Simulation summary

Compound; Method; Base-10 logarithm of the SRH lifetime τ_SRH [s]
C center in 4-nm-thick Ga17In19N36; HSE06 multiphonon and radiative capture coefficients in Shockley-Read-Hall statistics; -8.70
Ca center in 4-nm-thick Ga24In12N36; HSE06 multiphonon and radiative capture coefficients in Shockley-Read-Hall statistics; -4.12